DFT results

compound, symmetry, functional, wavelength of the dip in R(λ) [nm], reflectance at the local minimum of the reflection spectrum [%]
TiIr2, C2/m, DFT (r2SCAN), 660, 57